NiPtCoFe (Pmmm, No. 47) by PBE => net moment per formula unit 5.59 μB
Ni₂FeMn (Pmmm, No. 47) by r2SCAN (remark: not the ground state) => net moment per formula unit 7.48 μB
Ca3Bi2Ge3O12 (Ia-3d) by HSE06 => net moment per formula unit 0.00 μB
AsOBr (C2, No. 5) by r2SCAN+D4 => net moment per formula unit 0.00 μB
Be₃₁HgTe₃₂ (P4̄3m, No. 215) by r2SCAN => net moment per formula unit 0.00 μB
Y₂GeI₂ (R3m, No. 160) by r2SCAN+rVV10 => net moment per formula unit 0.00 μB
CoPS (Pca21) by r2SCAN => net moment per formula unit 0.00 μB
Al₅Ga₃O₁₂ (P1, No. 1) by HSE06 => net moment per formula unit 0.00 μB
BiSbS3 (Pnma) by HSE06+D3 => net moment per formula unit 0.00 μB
Au₂PtPd₉ (P4/mmm, No. 123) by r2SCAN => net moment per formula unit 2.92 μB
Ta₂SrRb₂O₇ (I4/mmm, No. 139) by r2SCAN => net moment per formula unit 0.00 μB
Mn₂RbF₅ (Imma, No. 74) by PBE+U => net moment per formula unit 0.00 μB